Q: What does SevenNet-l3i5+D3(BJ) (machine-learned potential) give for LaLuAl₂O₆ in R32?
A: The unit cell volume (hexagonal axes, 30 atoms) is 312.6 Å³.

Q: What does DFT-PBEsol give for Hg₄Zn₂Se₃Te₃ in Pm?
A: The unit-cell volume (12 atoms) is 352.6 Å³.

Task: estimate the DFT-r2SCAN result for Cd3Zn2Te5 in I-4m2.
Answer: volume of the unit cell 649.3 Å³ and number of atoms in the cell 20

Q: What does DFT-r2SCAN give for Zr2Al3 in Fdd2?
A: The volume of the unit cell is 744.8 Å³ and the number of formula units Z is 8.

Task: estimate the r2SCAN+rVV10 result for RbGaPaCl6 in P-31c.
Answer: cell volume V 585.5 Å³ and number of formula units Z 2

Task: estimate the DFT-r2SCAN result for ZrTiAg in Cm.
Answer: volume of the conventional unit cell 115.0 Å³, number of formula units Z 2 and volume per atom 19.17 Å³

Task: estimate the DFT-r2SCAN result for Sc₈C₂N₃ in C2/m.
Answer: conventional cell volume 392.1 Å³ and number of formula units Z 2

Q: What does DFT-PBEsol give for Sc₂GaAl₂Sb₅ in Imm2?
A: The unit cell volume (Z = 2) is 623.4 Å³.

Task: estimate the rVV10 result for CdGeSe₂ in P6̄m2.
Answer: unit cell volume (8 atoms) 252.3 Å³ and volume per atom 31.53 Å³

Q: What does DFT-r2SCAN give for CaMnRhGe₂ in I4̄m2?
A: The volume of the conventional unit cell (Z = 2) is 179.8 Å³.

Q: What does DFT-r2SCAN give for ErFe₂B₂ in I4/mmm?
A: The unit cell volume (Z = 2) is 113.3 Å³.

Q: What does rev-vdW-DF2 give for InBiS₂ in P3m1?
A: The volume of the conventional unit cell is 146.5 Å³ and the number of formula units Z is 1.